Calculated properties

Task: estimate the r2SCAN+U and HSE06 result for magnesium manganese oxide (MgMn4O8) (space group Pc).
Answer: static dielectric constant 11.3

Q: What does GGA-PBEsol give for Rb2MgZnSTe2 (space group Cm)?
A: The static dielectric constant is 9.5.